| Crystal | Space group | Case | Theory | Volume [Å³ per atom] |
|---|---|---|---|---|
| Co$_{5}$FeGa$_{2}$ | I4/mmm, tetragonal | - | DFT (r2SCAN) | 11.6 |
| Cl$_{2}$HfO | R3m, rhombohedral | at 0.5 GPa | DFT-LDA | 17.1 |